Sr2Cu3 [Cmcm]
functional: r²SCAN
bulk modulus: 33 GPa

TiCoGe [P6̄2m, #189]
functional: r²SCAN
enthalpy of formation: -0.51 eV per atom

TaNb8 [I4/mmm]
functional: r²SCAN
ε′(633 nm): -1.7
imaginary part of the dielectric constant at a wavelength of 633 nm: 16

GeSb₄S₇ [P2₁/m, #11], Sn atom occupying a Sb lattice site (Sn_Sb), 2e site (0.85, 0.25, 0.45)
functional: r²SCAN+rVV10 with HSE06 band edges
remark: further charges may be stable
photoluminescence linewidth at room temperature for recombination of a conduction-band electron with the defect in charge state 0: 0.40 eV

SrRh₆B₄ [P6/mmm, #191]
functional: r²SCAN
Sr 4d partial density of states at the Fermi level per eV per Sr atom: 0.065
Rh 4d partial density of states at the Fermi level per eV per Rh atom: 0.36
B 2p partial density of states at the Fermi level per eV per B atom: 0.16

AgGaGeS₄ [I4̄, #82], absolute temperature 600 K
functional: r²SCAN
phonon frequency at which cumulative κ_lat reaches 50% of the total: 30 cm-1
phonon frequency at which cumulative κ_lat reaches 90% of the total: 95 cm-1

Hf3Rh5 [Pbam]
functional: r²SCAN
enthalpy of formation: -0.94 eV per atom

Na3Pd3In2 [P-62m]
functional: r²SCAN
magnitude of the Pd quadrupole coupling constant: 130 MHz
highest Pd NQR frequency: 38.7 MHz
electric field gradient (EFG) Vzz at indium nuclei: 4.36 ×10²¹ V/m²
EFG asymmetry parameter η at the In site: 0.00
magnitude of the In quadrupole coupling constant: 81.3 MHz
highest In NQR frequency: 13.6 MHz